{"compound": "orthorhombic B₂Ni₃Pd", "space_group": "Fmm2, no. 42", "system": "(110)-oriented surface, 5.6 Å film", "method": "vdW-DF", "work function [eV]": 4.79}
{"compound": "orthorhombic InO₄ScSr", "space_group": "Cmc2₁, no. 36", "method": "r2SCAN+D3(BJ)-ATM", "mean electronic relative permittivity": 4.181, "long-wavelength refractive index (mean over directions)": 2.045}
{"compound": "tetragonal AlCuV₂", "space_group": "I4/mmm, no. 139", "method": "r²SCAN", "quadrupole coupling size (Cu) [MHz]": 26.9, "highest NQR line (Cu) [MHz]": 13.4, "field gradient Vzz (Al) [×10²¹ V/m²]": -2.40, "field gradient's asymmetry (Al)": 0.00, "quadrupole coupling size (Al) [MHz]": 8.51, "highest NQR line (Al) [MHz]": 2.55}
{"compound": "tetragonal FeGe₄La₂Zn₂", "space_group": "I4/mmm, no. 139", "method": "r²SCAN", "net magnetic moment [μB/atom]": 0.00}
{"compound": "tetragonal Al₂Cu₄Sr", "space_group": "I4/mcm, no. 140", "method": "r²SCAN", "permittivity at 633 nm (ε1)": -5.2, "permittivity at 633 nm (ε2)": 8.5}
{"compound": "orthorhombic CaSeO₄ (calcium selenate)", "space_group": "Cmce, no. 64", "system": "at 300 K", "method": "r²SCAN", "median free path (heat carriers) [nm]": 18, "median speed (heat carriers) [km/s]": 2.9, "median lifetime (heat carriers) [ps]": 5.7}
{"compound": "tetragonal Br₅HfIK₂", "space_group": "I4mm, no. 107", "method": "M11", "onset of strong absorption (10 per μm) [eV]": 8.858, "reflectance at 589 nm [%]": 5.893, "refractive index at 589 nm": 1.641, "extinction coefficient at 589 nm": 0.000, "refractive index at 193 nm": 1.786, "extinction coefficient at 193 nm": 0.000}
{"compound": "Ca3Ga2", "space_group": "C2/c", "method": "r²SCAN", "remark": "metallic, and in good metals electrons carry most of the heat", "bulk over shear modulus": 1.88, "longitudinal sound speed [km/s]": 4.39, "transverse sound speed [km/s]": 2.45, "mean sound speed [km/s]": 2.72, "Debye temperature [K]": 270, "minimum lattice thermal conductivity [W/(m K)]": 0.57}
{"compound": "monoclinic F₆Sn₂Zn", "space_group": "C2/m, no. 12", "method": "r2SCAN+rVV10", "mean electron effective mass [m_e]": 0.80}
{"compound": "cubic AgAmFr₂I₆", "space_group": "Fm3̄m, no. 225", "method": "r2SCAN+rVV10", "site moments (Ag) [μB]": -0.06, "site moments (Am) [μB]": 6.18, "site moments (I) [μB]": -0.05}
{"compound": "hexagonal Al₃CdGe₂Y₃", "space_group": "P6̄2m, no. 189", "method": "PBEsol", "volume [Å³/atom]": 20.4}
{"compound": "tetragonal Pd₃PtS₄", "space_group": "P4₂/m, no. 84", "system": "p-type conduction", "method": "r2SCAN + SOC", "remark": "The undoped crystal's own electrons and holes change the coefficient by 10 μV/K or more up to 10¹⁹ per cm³ at 300 K, up to 10²⁰ at 600 K and up to 10²⁰ at 900 K, and the second set's often at heavier doping and lower temperature too. Those values, of which some even have their sign reversed, hang on the gap, and on giving electrons and holes the same relaxation time. r2SCAN usually makes a gap too narrow. HSE06 gives these bands a gap of 0.76 eV", "Seebeck coefficient at 900 K (doping 1e+18 per cm³) [μV/K]": -44, "Seebeck coefficient at 900 K (doping 1e+19 per cm³) [μV/K]": -36, "Seebeck coefficient at 900 K (doping 1e+20 per cm³) [μV/K]": 43, "Seebeck coefficient at 900 K (doping 1e+21 per cm³) [μV/K]": 111}
{"compound": "tetragonal Br₆Rb₂Zr", "space_group": "I4/m, no. 87", "method": "r²SCAN", "lattice constant a [Å]": 7.567, "lattice constant c [Å]": 10.95}
{"compound": "trigonal Co₄CuNiRu₆", "space_group": "P3m1, no. 156", "method": "r²SCAN", "net magnetic moment [μB/atom]": 0.69}
{"compound": "orthorhombic Ba₂Cl₂Te", "space_group": "Pnma, no. 62", "method": "derived from diffusion Monte Carlo on cohesion (with LDA's fixed nodes) and from the RPA on formation and cohesion (on r2SCAN's orbitals)", "shortfall of the RPA's cohesive energy [eV per atom]": 0.17}
{"compound": "YbAgBi", "space_group": "P63mc", "system": "electrons", "method": "r2SCAN + SOC", "remark": "The undoped crystal's own electrons and holes change the coefficient by 10 μV/K or more up to 10²¹ per cm³ at 300 K, up to 10²¹ at 600 K and up to 10²¹ at 900 K, and the second set's often at heavier doping and lower temperature too. Those values hang on the overlap, and on giving electrons and holes the same relaxation time. r2SCAN can close a real gap", "highest power factor over relaxation time (300 K) [×10¹⁰ W/(m K² s)]": 17, "highest power factor over relaxation time (600 K) [×10¹⁰ W/(m K² s)]": 51, "highest power factor over relaxation time (900 K) [×10¹⁰ W/(m K² s)]": 85}